Formula; Symmetry; Case; Functional; Reflectance at 589 nm [%]; Refractive index at 589 nm; Extinction coefficient at 589 nm; Refractive index at 193 nm; Extinction coefficient at 193 nm
FeRh2S4; Fd-3m, cubic; -; OFR2; 52.59; 3.080; 3.056; 1.640; 1.752
2H-tungsten telluride; P6_3/mmc, hexagonal; +1.5% strain along [11-20], no Poisson relaxation; r2SCAN+rVV10; 42.87; 4.475; 1.163; 1.410; 2.069
Zr4TiIn5; P4/mmm, tetragonal; -; AM05; 48.07; 3.149; 2.653; 0.804; 2.661
W2Si; P-31m; -1% biaxial strain in the (0001) plane; DFT-PBEsol; 51.05; 4.442; 2.585; 1.406; 2.400